Computed values

[r2SCAN+rVV10] Co2TaTe2 (Pnma): energy of exfoliation = 23.53 meV/Å^2
[PET-MAD-S 1.6+D3(BJ) (machine-learned potential)] monoclinic gallium telluride: enthalpy of formation = -0.44 eV/atom; vs lab value: formation enthalpy = -78.8 kJ/mol (298 K, calorimetry)